Calculated properties

Within PBEsol, ZrTa2B [No. 12] is found to have a DOS within ~0.4 eV of EF of 0.715 states/eV per atom and a highest zone-center phonon frequency of the computed cell of 710.2 cm⁻¹.
Within r2SCAN, Zr2Pd2InSb [I-42d] (at 300 K) is found to have a Λ_median of heat-carrying phonons of 72 nm, a median speed of heat-carrying phonons of 2.5 km s⁻¹ and a κ-weighted median phonon relaxation time of 22 ps.
Within r2SCAN+rVV10, SnO2 (100)/Cs2PtC2 (10-10) is found to have a work per unit area to separate the interface into two free surfaces of 0.60 J m-2, a smallest cross-interface atomic separation of 2.96 Å and an interfacial dipole of 3.75 eV.
Within r2SCAN, Hf5MoZn4 [P4/mmm] is found to have a stiffness coefficient c11 of 189 GPa, a stiffness coefficient c12 of 108 GPa, a stiffness coefficient c13 of 100 GPa, a stiffness coefficient c33 of 172 GPa, a stiffness coefficient c44 of 77.7 GPa and a stiffness coefficient c66 of 82.7 GPa.
NbCuNi6 [No. 65] was studied in MS0, where its formation energy per atom equals -0.03 eV/atom.
Within r2SCAN, Cu3Au-type HfIr3 (+2.25% shear strain between [001] and [110]) is found to have a lowest zone-center optical phonon frequency (negative if imaginary) of 125.3 cm⁻¹.
Within r2SCAN+rVV10, aluminium monoselenide (AlSe) [No. 194] is found to have a largest phonon frequency in the Brillouin zone of 461 cm⁻¹, an average phonon frequency ⟨ω⟩ of 218 cm⁻¹, a Debye temperature ΘD based on the mean phonon frequency ⟨ω⟩ of 418 K, a max. phononic bandgap width of 88 cm⁻¹, a zero-point vibrational energy (ZPVE) of 40.5 meV atom⁻¹ and a heat capacity per unit mass at constant volume and 298 K of 0.420 J/g·K.
Within r2SCAN+SOC, TiMnSi [P-62m] is found to have a local orbital moment on Ti for spin quantisation along the c axis of -0.009 μ_B.